First-principles data

crystal, symmetry, theory, result
NaTcO(PO4), C2/c, HSE, cell volume V (Z = 4) 370.2 Å³
Al (aluminum), "Fm-3m, no. 225", GGA-PBEsol, cell volume V 64.55 Å³; number of atoms in the cell 4
BaSrCl4, "R-3m, no. 166", vdW-DF3-opt1, cell volume V (hexagonal axes) 532.2 Å³; number of formula units Z 3
AlInGaPSb2, C2221, DFT-LDA, cell volume V 642.5 Å³; number of atoms in the cell 24; volume per atom 26.77 Å³
CsThAu4, P6/mmm, r²SCAN, cell volume V (6 atoms) 175.1 Å³; volume per atom 29.18 Å³
K2AgCoH6, "P-3m1, no. 164", GGA-PBEsol, cell volume V 136.0 Å³; number of atoms in the cell 10
Dy2HgSn2, P4/mbm, r²SCAN, cell volume V 259.9 Å³; number of formula units Z 2
CaHN, Ama2, GGA-PBEsol, cell volume V 128.9 Å³; number of atoms in the cell 12
monoclinic tungsten(VI) oxide, "P2_1/c, no. 14", PET-MAD-S 1.6 (machine-learned potential), cell volume V 430.5 Å³; number of atoms in the cell 32
CdHgSSe, P3m1, r²SCAN, cell volume V 110.1 Å³; number of formula units Z 1
NiCuAl2, Cmme, GGA-PBEsol, cell volume V 198.7 Å³; number of formula units Z 4
PtAu2O5, P-1, r²SCAN, cell volume V 231.0 Å³; number of formula units Z 2; volume per atom 14.44 Å³
Sn2GeSi2, "R-3m, no. 166", GFN1-xTB (tight binding), cell volume V (hexagonal axes) 784.6 Å³; number of atoms in the cell 30; volume per atom 26.15 Å³
Zr6SiP2, "P-62m, no. 189", HSE, cell volume V (9 atoms) 169.5 Å³
β-hafnium nitride chloride, -, GGA-PBE, "cell volume V (hexagonal axes, Z = 6) 347.0 Å³; volume per atom 19.28 Å³"
SrMoSe4, "I4_1/amd, no. 141", PET-OMAD-S (machine-learned potential), cell volume V 763.2 Å³; number of formula units Z 4; volume per atom 31.80 Å³